PET-MAD-S 1.6 (machine-learned potential) gives rhombohedral ordered Ga₀.₅Al₀.₅P₀.₇₅Sb₀.₂₅ (space group R3m) a volume per atom of 22.4 A^3/atom.
r2SCAN+SOC gives tin at the antimony position in tetragonal La₂YSb₂ (space group P4/mbm) (1 in 16) (remark: doubtful: it includes the strain energy of another functional's geometry) a substitution energy E_sub of 0.76 eV.
GW (G₀W₀@r2SCAN) gives triclinic In₂GaBNP₃ (space group P1) a calculated direct gap Eg,dir of 0.700 eV.
r2SCAN gives monoclinic Tl₂Ni(CN)₄ (space group P2₁/c) an energy separation ΔE to the next valence band of 0.00 eV.
r2SCAN+U gives orthorhombic Sr₂La₂MgMnO₈ (space group Pmm2) an electron density-of-states effective mass of 12 m₀, a NC (300 K) of 1.1e+21 per cm³, an energy separation to the next conduction band of the same spin of 0.28 eV, an effective mass of holes of 4.1 m₀, a m*_DOS,h of 6.0 m₀ and an effective density of states in the valence band at 300 K of 3.7e+20 per cm³.
r2SCAN+rVV10 gives trigonal CaMg₂SbAs (space group P3m1) an incompressibility of 50 GPa.
r2SCAN predicts that monoclinic La₂Pd₄Pt₂In (space group C2/m) has a volume per atom of 20.0 A^3/atom.
r2SCAN+U predicts that CaBiFe2O6 (space group R3) has an incompressibility of 142 GPa.